crystal	symmetry	functional	result
K2SiN2	Ibam	DFT (r2SCAN)	unit-cell volume 329.0 Å³; number of atoms in the cell 20; volume per atom 16.45 Å³
tantalum niobium carbide Ta2NbC3	P63/mmc, No. 194	DFT (r2SCAN)	unit cell volume 133.7 Å³; number of atoms in the cell 12
Pr4N2Te3	Pnma	r2SCAN+rVV10	unit cell volume (Z = 4) 1004 Å³
tin sulfide SnS2	Fm-3m, No. 225	PET-OMat-S (machine-learned potential)	unit cell volume 277.1 Å³; number of atoms in the cell 12; volume per atom 23.09 Å³
gallium aluminum oxide Ga2Al4O9	P-3c1, No. 165	hybrid DFT (HSE06)	conventional cell volume 265.5 Å³; number of atoms in the cell 30
cadmium tin sulfide CdSnS2	P-4m2, No. 115	DFT (r2SCAN)	unit cell volume 118.0 Å³; number of atoms in the cell 4
Ta-Pt compound Ta4Pt	P-1, No. 2	EAM (force field)	cell volume 88.99 Å³; number of formula units Z 1
AlIn2N4Sb	I-4, No. 82	PW91	cell volume (Z = 2) 251.0 Å³; volume per atom 15.69 Å³
strontianite (CO3Sr)	Pnma, No. 62	B3LYP	unit cell volume 269.8 Å³; number of atoms in the cell 20
rhombohedral GeTe	-	DFT-PBEsol	volume of the conventional unit cell (hexagonal axes) 157.2 Å³; number of atoms in the cell 6; volume per atom 26.21 Å³
Kr	Fm-3m, No. 225	HSE06+D3	unit-cell volume 218.2 Å³; number of atoms in the cell 4
barium lanthanum tin oxide BaLa2SnO6	R-3, No. 148	hybrid DFT (HSE06)	unit cell volume (hexagonal axes) 505.8 Å³; number of formula units Z 3